Simulation summary

PET-OMAD-S (machine-learned potential) gives tetragonal KAuF₄ (potassium tetrafluoroaurate) in No. 140 a minimum optical phonon frequency ω_min at the Γ point (imaginary modes negative) of 51.03 cm^-1, a directionally averaged linear coefficient of thermal expansion (CTE) at room temperature of 29.20 ppm/K, a mode-averaged Grüneisen parameter at room temperature of 0.926, a molar heat capacity at constant pressure and 300 K of 132.90 J/(mol K) and an entropy at 298.15 K of 195.84 J/(mol K).
PET-OMAD-S (machine-learned potential) gives tetragonal Zr₂TiC₃ in No. 139 a minimum optical phonon frequency ω_min at the Γ point (imaginary modes negative) of 167.1 cm^-1, a directionally averaged linear coefficient of thermal expansion (CTE) at room temperature of 7.583 ppm/K, a mode-averaged Grüneisen parameter at room temperature of 1.900, a molar heat capacity at constant pressure and 300 K of 113.34 J/(mol K) and an entropy at 298.15 K of 100.26 J/(mol K).
PBEsol predicts that CaMg2Bi2 in P-3m1 (at 1 GPa) has a minimum optical phonon frequency ω_min at the Γ point (imaginary modes negative) of 58.12 cm^-1, a directionally averaged linear coefficient of thermal expansion (CTE) at room temperature of 13.88 ppm/K, an α_⊥c(300 K) of 12.29 ppm/K, a linear thermal expansion coefficient parallel to the c axis at room temperature of 17.07 ppm/K, a mode-averaged Grüneisen parameter at room temperature of 1.280 and a molar heat capacity at constant pressure and 300 K of 120.95 J/(mol K).
PET-OMAD-S (machine-learned potential) gives cubic Laves phase SrAl₂ a minimum optical phonon frequency ω_min at the Γ point (imaginary modes negative) of 127.2 cm^-1, a directionally averaged linear coefficient of thermal expansion (CTE) at room temperature of 19.75 ppm/K, a mode-averaged Grüneisen parameter at room temperature of 1.702, a molar heat capacity at constant pressure and 300 K of 73.02 J/(mol K) and an entropy at 298.15 K of 99.51 J/(mol K).
PET-OMAD-S (machine-learned potential) gives tetragonal ordered Cd₀.₇₅Zn₀.₂₅S in No. 115 a minimum optical phonon frequency ω_min at the Γ point (imaginary modes negative) of 45.88 cm^-1, a directionally averaged linear coefficient of thermal expansion (CTE) at room temperature of 4.993 ppm/K, a mode-averaged Grüneisen parameter at room temperature of 0.581, a molar heat capacity at constant pressure and 300 K of 46.18 J/(mol K) and an entropy at 298.15 K of 69.42 J/(mol K).
Experimentally, FeTe2 (Pnnm) has a heat capacity of 73.89 J/(mol K) (302.2 K) and a standard entropy of 100.3 J/(mol K) (298 K). PBEsol predicts that frohbergite (iron ditelluride) (FeTe2) has a minimum optical phonon frequency ω_min at the Γ point (imaginary modes negative) of 114.3 cm^-1, a directionally averaged linear coefficient of thermal expansion (CTE) at room temperature of 9.124 ppm/K, a mode-averaged Grüneisen parameter at room temperature of 1.591, a molar heat capacity at constant pressure and 300 K of 71.16 J/(mol K) and an entropy at 298.15 K of 93.78 J/(mol K).
PBEsol gives tetragonal NbP (niobium phosphide) in No. 109 a minimum optical phonon frequency ω_min at the Γ point (imaginary modes negative) of 187.8 cm^-1, a directionally averaged linear coefficient of thermal expansion (CTE) at room temperature of 5.209 ppm/K, a mode-averaged Grüneisen parameter at room temperature of 1.384, a molar heat capacity at constant pressure and 300 K of 42.76 J/(mol K) and an entropy at 298.15 K of 41.80 J/(mol K).
When TiAl3 (I4/mmm) is measured, the linear thermal expansion coefficient is 13.5 10⁻⁶/K. When TiAl3 (I4/mmm) is measured, the heat capacity is 98.38 J/(mol K) (298 K) and the standard entropy is 94.56 J/(mol K) (298 K). PBEsol gives TiAl3 in Cmmm a minimum optical phonon frequency ω_min at the Γ point (imaginary modes negative) of 103.0 cm^-1, a directionally averaged linear coefficient of thermal expansion (CTE) at room temperature of 12.00 ppm/K, a mode-averaged Grüneisen parameter at room temperature of 1.594, a molar heat capacity at constant pressure and 300 K of 92.28 J/(mol K) and an entropy at 298.15 K of 98.72 J/(mol K).
PET-OMAD-S (machine-learned potential) predicts that tetragonal NiRhAl₂ in No. 123 has a minimum optical phonon frequency ω_min at the Γ point (imaginary modes negative) of 152.7 cm^-1, a directionally averaged linear coefficient of thermal expansion (CTE) at room temperature of 11.62 ppm/K, a mode-averaged Grüneisen parameter at room temperature of 2.020, a molar heat capacity at constant pressure and 300 K of 91.36 J/(mol K) and an entropy at 298.15 K of 104.52 J/(mol K).
PBEsol predicts that MgCN2 in R-3m has a minimum optical phonon frequency ω_min at the Γ point (imaginary modes negative) of 257.2 cm^-1, an α_⊥c(300 K) of 14.73 ppm/K, a molar heat capacity at constant pressure and 300 K of 65.64 J/(mol K) and an entropy at 298.15 K of 57.20 J/(mol K).
Experiment gives LiAl (Fd-3m) a standard entropy of 46.9 J/(mol K) (298 K). PBEsol gives beta-lithium aluminide (LiAl) in No. 227 a minimum optical phonon frequency ω_min at the Γ point (imaginary modes negative) of 272.5 cm^-1, a directionally averaged linear coefficient of thermal expansion (CTE) at room temperature of 20.53 ppm/K, a mode-averaged Grüneisen parameter at room temperature of 1.342, a molar heat capacity at constant pressure and 300 K of 44.62 J/(mol K) and an entropy at 298.15 K of 45.62 J/(mol K).
PBEsol gives tetragonal ordered Hf₀.₇₅Ti₀.₂₅N in No. 123 a minimum optical phonon frequency ω_min at the Γ point (imaginary modes negative) of 105.2 cm^-1, a directionally averaged linear coefficient of thermal expansion (CTE) at room temperature of 6.418 ppm/K, an α_⊥c(300 K) of 6.992 ppm/K, a linear thermal expansion coefficient parallel to the c axis at room temperature of 5.269 ppm/K, a mode-averaged Grüneisen parameter at room temperature of 1.840 and a molar heat capacity at constant pressure and 300 K of 39.80 J/(mol K).
PBEsol predicts that matlockite-type SrFCl in No. 129 has a minimum optical phonon frequency ω_min at the Γ point (imaginary modes negative) of 104.8 cm^-1, a directionally averaged linear coefficient of thermal expansion (CTE) at room temperature of 21.76 ppm/K, an α_⊥c(300 K) of 25.95 ppm/K, a linear thermal expansion coefficient parallel to the c axis at room temperature of 13.40 ppm/K, a mode-averaged Grüneisen parameter at room temperature of 1.789 and a molar heat capacity at constant pressure and 300 K of 72.24 J/(mol K).
As measured, MoC (hexagonal) at ambient pressure has a linear thermal expansion coefficient of 5.76 10⁻⁶/K. As measured, MoC (phase not stated) at ambient pressure has a linear thermal expansion coefficient of 5.67 10⁻⁶/K (298 to 1273 K), a linear thermal expansion coefficient of 5.95 10⁻⁶/K (273 to 1073 K) and a heat capacity of 30.7 J/(mol K) (298 K). PBEsol predicts that WC-type molybdenum monocarbide (MoC) (at 2.5 GPa) has a minimum optical phonon frequency ω_min at the Γ point (imaginary modes negative) of 554.9 cm^-1, a directionally averaged linear coefficient of thermal expansion (CTE) at room temperature of 3.604 ppm/K, an α_⊥c(300 K) of 3.752 ppm/K, a linear thermal expansion coefficient parallel to the c axis at room temperature of 3.309 ppm/K, a mode-averaged Grüneisen parameter at room temperature of 1.457 and a molar heat capacity at constant pressure and 300 K of 34.58 J/(mol K).
PBEsol gives rhombohedral YTlSe₂ in No. 166 a minimum optical phonon frequency ω_min at the Γ point (imaginary modes negative) of 46.67 cm^-1, a directionally averaged linear coefficient of thermal expansion (CTE) at room temperature of 17.46 ppm/K, an α_⊥c(300 K) of 13.65 ppm/K, a linear thermal expansion coefficient parallel to the c axis at room temperature of 25.08 ppm/K, a mode-averaged Grüneisen parameter at room temperature of 1.618 and a molar heat capacity at constant pressure and 300 K of 99.56 J/(mol K).
Measurements on AgGaSe2 (I-42d) find a linear thermal expansion coefficient of 7.1 10⁻⁶/K (300 K) and a standard entropy of 159.6 J/(mol K) (298 K, EMF). PBEsol gives chalcopyrite silver gallium selenide (AgGaSe2) in No. 122 a minimum optical phonon frequency ω_min at the Γ point (imaginary modes negative) of 25.42 cm^-1, a directionally averaged linear coefficient of thermal expansion (CTE) at room temperature of 4.875 ppm/K, a mode-averaged Grüneisen parameter at room temperature of 0.543, a molar heat capacity at constant pressure and 300 K of 95.44 J/(mol K) and an entropy at 298.15 K of 162.92 J/(mol K).